Computed values

rhombohedral In$_{12}$Ga$_{7}$Sn in R$\bar{3}$ by r2SCAN meta-GGA -> volume of the conventional unit cell (hexagonal axes, Z = 3) 1443 Å³
SbF3 in Pnma by HSE06+D3 -> volume of the conventional unit cell (16 atoms) 253.8 Å³, volume per atom 15.86 Å³
rhombohedral Ce$_{2}$Co$_{5}$B$_{2}$ in R$\bar{3}$m by DFT (PBE) -> volume of the conventional unit cell (hexagonal axes, Z = 6) 668.5 Å³, volume per atom 12.38 Å³
rhombohedral Ag$_{2}$Cu$_{5}$ in R$\bar{3}$m by r2SCAN meta-GGA -> volume of the conventional unit cell (hexagonal axes, Z = 3) 279.3 Å³